Calculated properties

We ran DFT-r2SCAN on Ba2CdAs2 [#72] and found that its net magnetic moment is 0.00 μB/formula unit. We ran r²SCAN+rVV10 on TlAgCd2S4 [#112] and found that its total magnetic moment is 0.00 μB/formula unit. We ran DFT-r2SCAN on HfTiFe4 [#216] and found that its net moment per formula unit is 7.11 μB. We ran SOGGA on CaMn2NAs [#63] and found that its net magnetic moment is 0.00 μB/formula unit. When NiAsVO5 [#15] is calculated with PBE+U, the magnetic moment is 4.0 μB/formula unit. When Mg2V2O7 [#12] is calculated with r²SCAN+rVV10, the total spin moment per formula unit is 0.00 μB. We ran r²SCAN+U+rVV10 on Zn2MnSnO6 [#163] and found that its magnetic moment is 3.0 μB/formula unit. We ran DFT (LDA) on Nb3AsTeI5 [#6] and found that its net moment is 0.00 μB per formula unit.